Simulation summary

## Ca2ZrPd9 (space group P4/mmm), neutral missing palladium atom (v(Pd)) (site 2 of 4), 24-site supercell
TM results
density of electronic states g(E) within roughly 0.4 eV on either side of the Fermi level: 0.615 states/eV per atom